Calculated properties

VNiAs (P-62m) was studied in r²SCAN, where its unit cell volume equals 119.2 Å³ and its number of formula units Z equals 3.

Zn2TiO4 (I-42d) was studied in r2SCAN+rVV10, where its unit cell volume (28 atoms) equals 348.0 Å³.

Within r²SCAN, Mn3Ga (Fm-3m) is found to have a unit cell volume of 233.4 Å³ and a number of formula units Z of 4.

Within r2SCAN+rVV10, BaZrO3 (Imma) is found to have a unit cell volume of 294.8 Å³ and a number of formula units Z of 4.

CuHf3N2 (P6_3/mmc) was studied in r²SCAN, where its unit cell volume (12 atoms) equals 165.1 Å³.

Fe2SeS2 (Cc) was studied in r2SCAN+rVV10, where its unit cell volume (Z = 4) equals 429.6 Å³.

Sc2Rh2TeS (P-4m2) was studied in r²SCAN, where its unit cell volume equals 113.9 Å³ and its number of formula units Z equals 1.

Gd2Pt3Ge2 (Pbam) was studied in PBE+U, where its unit cell volume (14 atoms) equals 268.1 Å³.

Na2InMnF8 (Cmcm) was studied in PBE+U, where its unit cell volume equals 682.1 Å³ and its number of atoms in the cell equals 48.

C15H12N4OS (P-1) was studied in r2SCAN+rVV10, where its unit cell volume equals 617.8 Å³ and its number of atoms in the cell equals 66.

Within r2SCAN+D3(BJ), FeTaCSe2 (P3m1) is found to have a unit cell volume of 77.75 Å³, a number of formula units Z of 1 and a volume per atom of 15.55 Å³.

Within GGA-PBEsol, TaIr (I4_1/amd) is found to have a unit cell volume (8 atoms) of 125.6 Å³.